With r2SCAN, we obtain for Ga₃O₇V (R3m) a total magnetic moment of 0.00 μB per formula unit.

With r2SCAN+SOC, we obtain for K2NiCl5 (I4mm) a net moment per formula unit of 1.00 μB.

Calculations on CoRh (Pm3̄m) with PW91 (remark: not the ground state) yield a total spin moment of 2.84 μB/formula unit.

Calculations on OTi₃ (P3̄1m) with r2SCAN yield a total spin moment of 0.00 μB/formula unit.

With r2SCAN, we obtain for B₂S₄Zn (I4̄) a net moment per formula unit of 0.00 μB.

With r2SCAN+rVV10, we obtain for Na4CaSb2 (R-3m) a net magnetic moment of 0.00 μB per formula unit.

With PBEsol0, we obtain for LiCuO2 (R-3m) (remark: not the ground state) a net moment of 2.0 μB/formula unit.

With PBE, we obtain for MoTe₄V (P6̄m2) a magnetic moment per formula unit of 0.93 μB.

Calculations on As₂MnO₇ (P2₁) with r2SCAN+U yield a total magnetic moment per formula unit of 0.00 Bohr magnetons.

With r2SCAN, we obtain for Hf₅N₄Sc (C2/m) a net moment per formula unit of 0.00 μB.

Calculations on BaSc12Al6N9 (P-31m) with r2SCAN yield a total magnetic moment per formula unit of 0.00 μB.

With r2SCAN+rVV10, we obtain for RbSnH (P21/m) a net magnetic moment of 0.00 μB per formula unit.

With r2SCAN, we obtain for TaZn₃ (Pm3̄m) a magnetic moment of 0.00 μB per formula unit.

With HSE06, we obtain for Mn₃NSn (R3̄m) a magnetic moment of 0.00 μB/formula unit.

With r2SCAN+rVV10, we obtain for CdCuMg₂O₄ (Pmm2) (remark: another spin order may be lower) a magnetic moment per formula unit of 1.00 μB.

With r2SCAN+U, we obtain for ilmenite-type sodium manganese trichloride (remark: the magnetic order is undecided) a net moment per formula unit of 0.00 μB.